Computed values

When HgCdSbBr [Pmma] is calculated with NEVPT2, the position of the ⁴A_2(⁴F) → ⁴T_1(⁴F) band of Co²⁺ is 0.598 eV and the Co²⁺ ⁴T_1(P) band position is 2.21 eV.